Calculated properties

- MgAu8 (I4/mmm): r2SCAN worst-axis resistivity scaling figure of merit ρ0 × λ 10.8 ×10⁻¹⁶ Ω m²
- SrPdP (P-6m2): MACE-MPA-0 (machine-learned potential) lowest ω_opt(Γ) (< 0 if imaginary) 106.2 1/cm
- 6H SiC(0001)B/MoS2(0001) [R3m]: r²SCAN+rVV10 with HSE06 band edges Ev(SiC) - Ev(MoS2) -0.25 eV, Ec(SiC) - Ec(MoS2) 1.26 eV
- Ga4AsP3 (P-43m): r²SCAN + spin-orbit coupling thermopower of the undoped material at 900 K assuming DOS-proportional scattering -408 μV K⁻¹
- NbBe3 (R-3m): r2SCAN Nb 4d electron count per atom (filled states) 4.0, centroid of the occupied Nb 4d PDOS (EF = 0) -1.82 eV
- silicon, substitutional Y: r²SCAN with HSE06 band edges (0/-1) acceptor level above the valence band 0.75 eV, (0/-1) acceptor level below the conduction band 0.39 eV
- KNaThF6 (P-3), (0001) slab, outermost layer K, subsurface 3 F, from the bulk band edges: HSE06 surface IP 8.78 eV
- NiSi3 (P21/m): r2SCAN formation energy -0.14 eV atom⁻¹
- ZnAlCr4S8 (F-43m): r2SCAN bare intraband plasma frequency ħω_p 2.30 eV, position of the lowest plasmon resonance 0.98 eV, width of the transparency window above the plasmon 0.80 eV, solar absorptance αs (opaque) 74 %, T_vis of a 10 nm film 61 %, ⟨ε2^inter⟩ (800–2500 nm) 2.4
- Zr6GaP2 (P-62m): r2SCAN bulk modulus B 134 GPa
- Ba3U2O7 (C2): HSE06 computed minimum direct energy gap 1.65 eV
- MnGa2O4 (C2/m): PBEsol+DMFT (remark: not the ground state) maximum PM-phase persistent d-shell moment 4.850 μB, maximum instantaneous local moment of a d shell 4.865 μB
- MgBr2(0001) [P-3m1]/ZnO(0001)B [P63mc], coincidence cell 2: r²SCAN+rVV10 with HSE06 band edges Ev(MgBr2) - Ev(ZnO) -2.57 eV, Ec(MgBr2) - Ec(ZnO) 0.371 eV
- MgIrB (P6222): r2SCAN elastic stiffness constant C11 311 GPa, elastic stiffness constant C12 129 GPa, elastic stiffness constant C13 114 GPa, elastic stiffness constant C33 414 GPa, elastic stiffness constant C44 53.5 GPa
- Bi2Ga4O9 (Pbam): MS2 modulus of elasticity in shear (isotropic) 52.6 GPa, effective isotropic Young modulus Y 133 GPa, isotropic Poisson's ratio 0.269, elastic stiffness constant C11 130 GPa, elastic stiffness constant C12 70.6 GPa, elastic stiffness constant C13 57.4 GPa
- Bi2MnPd3O8 (P-1): r²SCAN+U absolute value of the spin moment μS at the Mn site (SOC included) 3.13 μB, total ms (with SOC) 3.39 μB per formula unit
- InGaAs2 (R-3m), +0.75% biaxial strain in the (11-20) plane: r2SCAN volume 21.1 Å³/atom
- Hg2SnGeAs4 (I-4): LDA volume 25.9 Å³/atom
- YFeBN (P4/nmm): r2SCAN logarithmic volume derivative of the magnetic moment 1.37, bulk modulus (K) 178 GPa
- W(110) in contact with MgAl2O4(001): r²SCAN+rVV10 with HSE06 band edges n-type Schottky barrier 3.09 eV
- PdGeSeS2 (C2/m), conduction electrons: r²SCAN + spin-orbit coupling thermoelectric power at 600 K and a carrier density of 1e+18 cm⁻³ -597 μV K⁻¹, thermoelectric power at 600 K and a carrier density of 1e+19 cm⁻³ -400 μV K⁻¹, thermoelectric power at 600 K and a carrier density of 1e+20 cm⁻³ -218 μV K⁻¹, thermoelectric power at 600 K and a carrier density of 1e+21 cm⁻³ -97 μV K⁻¹
- MgNiAl4O8 (R3m): HSE06 computed minimum direct energy gap 5.17 eV
- BaLaRh4 (F-43m): r2SCAN rigidity modulus 37.6 GPa, tensile modulus 102 GPa, Poisson's ratio (μ) 0.36, density ρ 9.85 g/cc, bulk modulus (K) 126 GPa, A^U 0.25
- Ba3Ir4In4 (I-42m), neutral Ir on the In site, 33-atom cell: r2SCAN DOS near EF (about ±0.4 eV) 0.634 states/eV per atom